formula & space group & functional & result \\
\hline
scandium sodium telluride (ScNaTe$_2$) & R3m, rhombohedral & SevenNet-0 (machine-learned potential) & lowest optical phonon at the zone centre (negative if imaginary) 60.67 cm⁻¹ \\
La2Ni2GaAs & P-6m2 & GGA-PBEsol & lowest optical phonon at the zone centre (negative if imaginary) 49.35 cm⁻¹; resistivity from phonons at 300 K (in the basal plane) 64.14 μΩ cm; resistivity from phonons at 300 K (along c) 181.7 μΩ cm; electron-phonon coupling constant λ 0.725; electrons' mean free path at 300 K 2.508 nm \\
potassium silver fluoride (KAgF$_2$) & P6$_3$/mmc, hexagonal & r²SCAN & lowest optical phonon at the zone centre (negative if imaginary) 32.83 cm⁻¹; mean electronic relative permittivity 2.553; long-wavelength refractive index (mean over directions) 1.598; birefringence (extraordinary less ordinary index) -0.033 \\
intermetallic BaPt$_4$Ga & F$\bar{4}$3m, cubic & PET-OMat-S (machine-learned potential) & lowest optical phonon at the zone centre (negative if imaginary) 22.70 cm⁻¹ \\